DFT results

Within r²SCAN, orthorhombic Y2AcS4 (space group Cmcm) is found to have a total spin moment of 0.00 μB per formula unit.